Task: estimate the r²SCAN+rVV10 result for CaCu4P2 [P42/mnm].
Answer: formation energy from the elements -0.52 eV atom⁻¹

Task: estimate the r²SCAN with HSE06 band edges result for a Mn substitutional on Cu (Mn_Cu) in Cu3AsS4 [I-42m] (site 4d at 0 0.5 0.25, in the growth that favours it most) (remark: further charges may be stable).
Answer: defect formation energy at the valence band maximum (q = 0) 2.04 eV

Task: estimate the r²SCAN result for Sr2MgOsO6 [I4/m].
Answer: plasma frequency ω_p 1.92 eV, rms Fermi velocity ⟨v_F²⟩^(1/2) 2.25 ×10⁵ m/s, bulk resistivity × electron mean free path 31.3 ×10⁻¹⁶ Ω m², smallest principal plasma frequency 1.91 eV, max. plasma freq. 1.95 eV and figure of merit ρλ along the optimal transport axis 31.1 ×10⁻¹⁶ Ω m²

Q: What does r²SCAN give for Y2Ni4GeAs3 [P-4m2]?
A: The CIE 1976 lightness is 75, the CIELAB a* is 0.00, the CIELAB b* is 2 and the CIELAB chroma C* is 2.

Task: estimate the MVS result for K2HgSiTe4 [I-42m].
Answer: calculated E_gap 1.63 eV

Q: What does r²SCAN give for FeCoRuGe [F-43m]?
A: The formation energy from the elements is -0.20 eV atom⁻¹.

Q: What does DD-RSH-CAM give for Te vacancy in La2MgZnTe5 [Cmc21] (site 4a at 0 0.29 0.02) (remark: further charges may be stable)?
A: The (2+/1+) double donor level above the valence band is 1.11 eV, the (2+/1+) double donor level below the conduction band is 0.29 eV, the (1+/0) donor level above the valence band is 1.28 eV and the (1+/0) donor level below the conduction band is 0.13 eV.

Q: What does r²SCAN give for RbTl2ScF6 [P21/c]?
A: The Bader volume averaged over Rb sites is 25.6 Å^3, the Bader volume averaged over Tl sites is 31.0 Å^3, the Bader volume averaged over Sc sites is 8.1 Å^3 and the Bader volume averaged over F sites is 16.3 Å^3.

Task: estimate the HSE result for cubic perovskite SrRuO3.
Answer: magnetization M 0.40 μB per atom
When SrRuO3 (orthorhombic perovskite, Pnma) is measured, the saturation moment per atom is 0.28 μB.

Q: What does r²SCAN+U+rVV10 give for CsCrGe2Cl8 [P-3]?
A: The VBM offset between the two spin channels is 0.14 eV and the energy separation between the spin-up and spin-down conduction band minima is 0.96 eV.

Task: estimate the r²SCAN result for SrRhPt2Ga4 [R-3m].
Answer: imaginary part of the interband dielectric function at 3 eV 7.2 and imaginary part of the interband dielectric function at 5 eV 6.7

Task: estimate the r²SCAN+rVV10 result for HoAuSn(100) grown on CdZnTe2(100) [zincblende (110)].
Answer: work of separation 0.86 J m-2, minimum distance across the interface d_min 2.77 angstrom and potential step due to the interface dipole -0.86 eV